Calculated properties

Formula & Symmetry & Functional & Result \\
\hline
monoclinic Pd$_{3}$AuSb & C2/c & DFT (r2SCAN) & ρλ along the worst axis 22.8 ×10⁻¹⁶ Ω m² \\
orthorhombic Sr$_{2}$Pd$_{2}$Pt & Immm & DFT (r2SCAN) & ρλ along the worst axis 52.6 ×10⁻¹⁶ Ω m² \\
tetragonal RbCaFe$_{4}$As$_{4}$ & P4/mmm & DFT (r2SCAN) & ρλ along the worst axis 777 ×10⁻¹⁶ Ω m² \\
orthorhombic Sc$_{3}$AgC & Imma & DFT (r2SCAN) & ρλ along the worst axis 34.9 ×10⁻¹⁶ Ω m² \\
Sc5Pd2Ga5 & Immm & DFT (r2SCAN) & ρλ along the worst axis 24.1 ×10⁻¹⁶ Ω m² \\
hexagonal MgAuIn & P-62m & DFT (r2SCAN) & ρλ along the worst axis 12.8 ×10⁻¹⁶ Ω m² \\
orthorhombic Y$_{2}$ZrCo$_{2}$ & Immm & DFT (r2SCAN) & ρλ along the worst axis 44.2 ×10⁻¹⁶ Ω m² \\
tetragonal LaAg$_{2}$SnGe & I4mm & DFT (r2SCAN) & ρλ along the worst axis 24.5 ×10⁻¹⁶ Ω m² \\
hexagonal Ta$_{4}$AuAlC$_{2}$ & P-6m2 & DFT (r2SCAN) & ρλ along the worst axis 56.0 ×10⁻¹⁶ Ω m² \\
monoclinic Ti$_{2}$Nb$_{4}$C$_{3}$P$_{3}$ & C2/c & DFT (r2SCAN) & ρλ along the worst axis 21.0 ×10⁻¹⁶ Ω m² \\
orthorhombic Sc$_{3}$Te$_{4}$ & Pbam & r2SCAN+rVV10 & ρλ along the worst axis 70.0 ×10⁻¹⁶ Ω m² \\
rhombohedral Co$_{2}$Te$_{3}$ & R-3c & DFT (r2SCAN) & ρλ along the worst axis 41.5 ×10⁻¹⁶ Ω m²; transport spin polarisation 92 % \\
monoclinic Ca$_{5}$YbO$_{6}$ & C2/m & DFT (r2SCAN) & ρλ along the worst axis 218 ×10⁻¹⁶ Ω m² \\
tetragonal Ti$_{5}$B$_{2}$P & I4/mcm & DFT (r2SCAN) & ρλ along the worst axis 32.4 ×10⁻¹⁶ Ω m² \\
tetragonal Au$_{6}$ZnIn & P4/mmm & DFT (r2SCAN) & ρλ along the worst axis 9.26 ×10⁻¹⁶ Ω m² \\
La2Ir3Ge & R-3m & DFT (r2SCAN) & ρλ along the worst axis 16.0 ×10⁻¹⁶ Ω m² \\
monoclinic Pd$_{3}$CuTe & P2$_{1}$/m & DFT (r2SCAN) & ρλ along the worst axis 24.1 ×10⁻¹⁶ Ω m² \\
orthorhombic Sc$_{2}$NiPt & Amm2 & DFT (r2SCAN) & ρλ along the worst axis 21.0 ×10⁻¹⁶ Ω m² \\
hexagonal Y$_{2}$Ni$_{3}$Zn & P6$_{3}$/mmc & DFT (r2SCAN) & ρλ along the worst axis 21.5 ×10⁻¹⁶ Ω m² \\
Hf3Ag2 & I4/mmm & DFT (r2SCAN) & ρλ along the worst axis 21.4 ×10⁻¹⁶ Ω m² \\
tetragonal Ca$_{2}$RhPd$_{3}$As$_{4}$ & P-4m2 & DFT (r2SCAN) & ρλ along the worst axis 30.5 ×10⁻¹⁶ Ω m² \\
tetragonal Nb$_{2}$CrMn & P4/mmm & DFT (r2SCAN) & ρλ along the worst axis 9.43 ×10⁻¹⁶ Ω m²; transport spin polarisation -13 % \\
Hf3ZrRh4 & R-3m & DFT (r2SCAN) & ρλ along the worst axis 13.0 ×10⁻¹⁶ Ω m² \\
Tm2Ru3Ge5 & Ibam & DFT (r2SCAN) & ρλ along the worst axis 228 ×10⁻¹⁶ Ω m² \\